{"compound": "Ta4TiC5", "space_group": "No. 87", "system": "hydrogen in an interstitial position", "method": "r2SCAN meta-GGA", "E_b of one added H atom [eV]": -1.86, "relaxation volume of one H interstitial [Å³]": 3.3, "change in total magnetic moment of the cell on adding one H atom [μ_B]": 0.00}
{"compound": "DyCu2Si2", "space_group": "I4/mmm", "system": "interstitial H", "method": "r2SCAN meta-GGA", "remark": "4f moments left out", "E_b of one added H atom [eV]": -0.81, "relaxation volume of one H interstitial [Å³]": 2.9, "change in total magnetic moment of the cell on adding one H atom [μ_B]": 0.00}
{"compound": "InPtLa", "space_group": "No. 189", "system": "hydrogen in an interstitial position", "method": "r2SCAN meta-GGA", "E_b of one added H atom [eV]": 0.12, "relaxation volume of one H interstitial [Å³]": 3.4, "change in total magnetic moment of the cell on adding one H atom [μ_B]": 0.00}
{"compound": "Al4ScTb", "space_group": "No. 166", "system": "hydrogen in an interstitial position", "method": "r2SCAN meta-GGA", "remark": "4f moments left out", "E_b of one added H atom [eV]": -0.05, "relaxation volume of one H interstitial [Å³]": 1.8, "change in total magnetic moment of the cell on adding one H atom [μ_B]": 0.00}
{"compound": "TlPdGd", "space_group": "No. 189", "system": "hydrogen in an interstitial position", "method": "r2SCAN meta-GGA", "E_b of one added H atom [eV]": 0.26, "relaxation volume of one H interstitial [Å³]": 2.9, "change in total magnetic moment of the cell on adding one H atom [μ_B]": -44.69}
{"compound": "La2Rh5B4", "space_group": "Fmmm", "system": "interstitial H", "method": "r2SCAN meta-GGA", "E_b of one added H atom [eV]": -0.49, "relaxation volume of one H interstitial [Å³]": 3.3, "change in total magnetic moment of the cell on adding one H atom [μ_B]": 0.00}